At the DFT-r2SCAN level, Mg4CdS5 (P3m1, No. 156) shows a VB1–VB2 splitting of 0.00 eV.

According to DFT-r2SCAN, Ta2Pd3S8 (Pbam, No. 55) has a square root of the a-axis mean-square displacement of S at 298 K of 0.093 Å, a √⟨u_b²⟩ of S at 298 K of 0.091 Å and an rms displacement of S along c at 298 K of 0.088 Å.

According to DFT-PBEsol, AgCd2GaO4 (Aem2, No. 39) has a mean atomic volume of 14.8 Å³ per atom.

According to DFT-r2SCAN, a (10-12)-oriented surface of TiCuSn (P6_3mc, No. 186) (Cu-terminated, with Sn and 2 Ti beneath) has a work function φ of 4.21 eV.

At the r2SCAN+rVV10 shifted to the HSE06 gap level, C2H7IN6 (Pna21) shows a photon energy at which the direct absorption coefficient reaches 1 μm⁻¹ of 4.32 eV, a calculated E_onset − E_g of 0.21 eV, a photon energy at which the direct absorption coefficient reaches 10 μm⁻¹ of 5.38 eV, a coefficient of direct absorption for 589 nm light of 0.00 per μm and an ideal solar cell efficiency for a 0.5 μm thick absorber with direct absorption only of 0.0 %.

According to r2SCAN+rVV10, HgC4N2H4Br2 (C2/m, No. 12) has a minimum C–H interatomic distance of 1.08 Å, a minimum C–N interatomic distance of 1.33 Å, a minimum Hg–N interatomic distance of 2.46 Å and a minimum Hg–Br interatomic distance of 2.76 Å.

At the DFT-PBEsol level, TiTa2Ru5Al2 (P4/mmm, No. 123) shows an elastic constant C33 of 426.8 GPa, an elastic constant C44 of 104.2 GPa, an isotropic Poisson ratio (VRH) of 0.284, a longitudinal wave velocity of the polycrystalline aggregate of 5.967 km s⁻¹, a polycrystalline transverse sound velocity of 3.277 km s⁻¹ and an elastic Debye temperature θ_D of 447.4 K.

At the DFT-r2SCAN level, MnPt15Cu4 (P4/mmm, No. 123) shows a N(E_F) of 0.76 per eV per atom.

According to DFT-r2SCAN, PbPt(SO4)2 (C2/m, No. 12) has a density-of-states mass of conduction electrons of 6.3 m0, a N_c at 300 K of 4e+20 per cm³, an energy separation to the next conduction band of 1.49 eV, an effective mass of a hole (m*_h) of 3.7 m0, a hole density-of-states effective mass of 8.2 m0 and an effective DOS N_v (T = 300 K) of 5.9e+20 per cm³.

According to DFT-HSE06, KCrMo2O8 (P-3m1) has a maximum absolute site-projected moment within Cr spheres of 2.40 μ_B.

At the r2SCAN+U+rVV10 level, Cs2AgMoCl6 (R-3m) shows a Weiss temperature of -4.3 K.

At the DFT-r2SCAN level, BaB2S4 (P2_1/c, No. 14) (absolute temperature 600 K) shows a heat-carrier mean free path (median) of 12 nm, a median group velocity v_g of the heat carriers of 2.2 km s⁻¹ and a median τ of heat-carrying phonons of 5.7 ps.

At the r2SCAN shifted to the HSE06 gap level, RaSi6ON8 (Imm2, No. 44) shows a photon energy at which the direct absorption coefficient reaches 1 μm⁻¹ of 5.97 eV, a calculated E_onset − E_g of 0.29 eV, a photon energy at which the direct absorption coefficient reaches 10 μm⁻¹ of 6.24 eV, a coefficient of direct absorption for 589 nm light of 0.00 per μm and an ideal solar cell efficiency for a 0.5 μm thick absorber with direct absorption only of 0.0 %.

According to DFT-r2SCAN, Y3MgPd2CuAl2 (Amm2, No. 38) has an ε_2^inter(3 eV) of 11 and an ε_2^inter(5 eV) of 6.4.

At the r2SCAN+U level, Cr2Ti7O17 (P-1, No. 2) shows an electron effective mass m_e* (6° off the b-axis) of 0.86 m0 and an electron effective mass at 6° from the normal to the bc plane of 5.2 m0.

At the r2SCAN+rVV10 level, an orthorhombic yttrium orthoferrite (110)/trigonal silica(10-10) stack shows a minimum interfacial distance of 1.64 Å.

According to DFT-r2SCAN, a dilute V solute in hexagonal MnPtGa (P63/mmc) (remark: it replaces Mn) has a ΔH_sol at saturation of -0.01 eV, a volume change of -0.5 Å³ per solute atom and an impurity moment μ_imp of -2.2 μ_B.

According to r2SCAN with HSE06 band edges, Si on Al's site in Ba2AlNbO6 (Fm-3m) (in the growth that favours it most) (remark: further charges may be stable) has a formation energy ΔE_f with the Fermi level at the center of the bandgap of 1.24 eV.

According to DFT-r2SCAN, Sc2Ni2Ga (C2/c) has a L* of 77, an a* (CIELAB colour) of 2, a b* of 2 and a chroma C* of 3.

According to DFT-r2SCAN, Fe3Ir5 (Cmmm, No. 65) has a minimum Fe–Ir interatomic distance of 2.58 Å and a distance between nearest iridium atoms of 2.66 Å.

According to DFT-HSE06, CaCu2SiS4 (I-42m, No. 121) has a lowest zone-centre optic mode frequency (negative when imaginary) of 69.90 1/cm.

At the DFT-HSE06 level, K3Na2AuO2Te (P-4m2) shows a calculated E_g^dir of 2.865 eV and a harmonic average of the effective mass of holes over crystal directions of 1.099 m0.

According to DFT-r2SCAN, ScTi2AlC (P4/mmm) has a number of 3d electrons per scandium atom in filled states of 1.9, an occupied Sc 3d band center relative to the Fermi level of -2.30 eV, a number of 3d electrons per titanium atom in filled states of 2.8, an occupied Ti 3d band center relative to the Fermi level of -2.01 eV, a number of 3p electrons per aluminum atom in filled states of 2.7 and an occupied Al 3p band center relative to the Fermi level of -2.11 eV.

At the DFT-r2SCAN level, SrPd5P3 (Cmcm, No. 63) shows a product of resistivity and electron mean free path along the least favourable axis of 57.5 ×10⁻¹⁶ Ω m².